Computed values

crystal  space group  functional  rigidity modulus [GPa]  E [GPa]
La4Ac2CuW2O13Cl5  P-1  r2SCAN+rVV10  52  134